Calculated properties

r2SCAN meta-GGA run on YSF (#62) finished: EFG Vzz (F) = -1.94 ×10²¹ V/m², F-site field-gradient asymmetry parameter = 0.25